Simulation summary

Crystal & Functional & Remark & n-SBH [eV] & p-SBH [eV] \\
\hline
TiNi on GaN(0001) & r2SCAN with HSE06 band edges & this method failed its lab check & 0.03 & 3.12 \\